{"compound": "Sr2GaSnAs", "space_group": "P21/m", "method": "r²SCAN+rVV10", "PDOS(EF) of strontium 4d orbitals per eV per atom of Sr": 0.032, "PDOS(EF) of gallium 4s orbitals per eV per atom of Ga": 0.002, "PDOS(EF) of gallium 4p orbitals per eV per atom of Ga": 0.055, "PDOS(EF) of tin 5s orbitals per eV per atom of Sn": 0.00, "PDOS(EF) of tin 5p orbitals per eV per atom of Sn": 0.013, "PDOS(EF) of arsenic 4s orbitals per eV per atom of As": 0.00}
{"compound": "Y3Zn4Si2", "space_group": "C2/m", "method": "r2SCAN meta-GGA", "PDOS(EF) of yttrium 4d orbitals per eV per atom of Y": 0.81, "PDOS(EF) of zinc 3d orbitals per eV per atom of Zn": 0.012, "PDOS(EF) of silicon 3p orbitals per eV per atom of Si": 0.13}